Simulation summary

| Formula | Space group | Method | Result |
|---|---|---|---|
| Ca2As | I4/mmm, No. 139 | GGA-PBE | volume of the conventional unit cell (12 atoms) 332.8 Å³; volume per atom 27.73 Å³ |
| Ba2ZrTiO6 | Fm-3m, No. 225 | GGA-PBE | volume of the unit cell 563.7 Å³; number of atoms in the cell 40 |
| NiAu3 | P4/mmm | PET-OMat-S (machine-learned potential) | volume of the conventional unit cell 64.33 Å³; number of atoms in the cell 4 |
| ZnCoS2 | Pmc21, No. 26 | r2SCAN meta-GGA | unit-cell volume 151.4 Å³; number of formula units Z 2 |
| La3Mg2In | P4/mmm | r2SCAN meta-GGA | unit cell volume (Z = 1) 188.5 Å³ |
| Ag2In2Te3Se | Pc, No. 7 | PET-OMat-S (machine-learned potential) | unit cell volume 535.4 Å³; number of atoms in the cell 16 |
| Y3Ga2SnGe | Cm, No. 8 | WC | unit cell volume 319.7 Å³; number of formula units Z 2 |
| InAl4AsSb4 | Imm2, No. 44 | PET-OMAD-S (machine-learned potential) | unit cell volume 576.1 Å³; number of atoms in the cell 20 |
| MnNi3 | P-6m2 | GGA-PBEsol | unit cell volume 41.36 Å³; number of atoms in the cell 4 |
| YLuCu4O8 | I-4, No. 82 | GGA-PBEsol | volume of the unit cell 296.4 Å³; number of formula units Z 2; volume per atom 10.58 Å³ |
| V2Al | Cmcm | PET-MAD-S 1.6 (machine-learned potential) | unit cell volume 165.6 Å³; number of formula units Z 4 |
| SnTe | I41md | r2SCAN meta-GGA | unit cell volume (8 atoms) 264.6 Å³ |